First-principles data

Crystal  Space group  Functional  Result
BaLa4Ag5  #123  r²SCAN  4d orbital population per Ag atom (occupied states) 9.8; silver 4d band centre (filled states only, Fermi level at zero) -5.03 eV
MgCN2 (magnesium cyanamide)  #166  r²SCAN  lowest optical phonon frequency at Γ (imaginary shown as negative) 264.5 1/cm; lattice thermal conductivity (κ_xx + κ_yy + κ_zz)/3 at 300 K 27.81 W m-1 K-1; 300 K lattice thermal conductivity (LTC) transverse to the c axis 26.35 W m-1 K-1; lattice thermal conductivity κ_L along c at 300 K 30.71 W m-1 K-1; mean κ_lat of the monoisotopic crystal at T = 300 K 28.90 W m-1 K-1